1. Zn0.65Ga0.23Al0.12O1.175 glass: DFT-r2SCAN (remark: a learned potential made the glass) static dielectric constant 10.821